With r2SCAN+U, we obtain for Ca$_2$MnV$_2$O$_8$·2H$_2$O [#2] a depth of the opposite-spin VBM below the overall VBM of 1.63 eV and an opposite-spin CBM relative to the overall CBM of 0.08 eV. With r2SCAN+U, we obtain for K2UBr5 [Pnma] a depth of the opposite-spin VBM below the overall VBM of 2.09 eV and an opposite-spin CBM relative to the overall CBM of 0.71 eV. Calculations on RbK₂AgF₆ [P2₁/c] with r2SCAN yield a depth of the opposite-spin VBM below the overall VBM of 1.00 eV and an opposite-spin CBM relative to the overall CBM of 4.28 eV. With r2SCAN+U, we obtain for MgV$_2$O$_4$ [#1] a depth of the opposite-spin VBM below the overall VBM of 0.14 eV and an opposite-spin CBM relative to the overall CBM of 0.01 eV. Calculations on Yb$_2$O$_3$ [#206] with r2SCAN yield a depth of the opposite-spin VBM below the overall VBM of 0.14 eV and an opposite-spin CBM relative to the overall CBM of 0.18 eV. Calculations on K$_2$PaBr$_6$ [#14] with r2SCAN+rVV10 yield a depth of the opposite-spin VBM below the overall VBM of 2.47 eV and an opposite-spin CBM relative to the overall CBM of 0.44 eV. Calculations on BaCaCrF$_7$ [#13] with r2SCAN+U yield a depth of the opposite-spin VBM below the overall VBM of 1.70 eV and an opposite-spin CBM relative to the overall CBM of 0.83 eV. With r2SCAN+U, we obtain for Cd$_2$Co$_3$O$_8$ [#2] a depth of the opposite-spin VBM below the overall VBM of 0.08 eV and an opposite-spin CBM relative to the overall CBM of 0.02 eV. Calculations on NaMgPuCl$_6$ [#163] with r2SCAN+U yield a depth of the opposite-spin VBM below the overall VBM of 1.65 eV and an opposite-spin CBM relative to the overall CBM of 1.67 eV.